First-principles data

formula & symmetry & functional & result \\
\hline
Hf$_2$N & P$\bar{3}$m1 & r2SCAN+SOC & N(E) within ~0.2 eV of E$_F$ 0.676 states/eV per atom; average Fermi velocity 3.295 10⁵ m/s \\
Co$_4$LaB$_4$ & P4$_2$/n & r2SCAN & elastic stiffness constant C$_{16}$ 15.7 GPa \\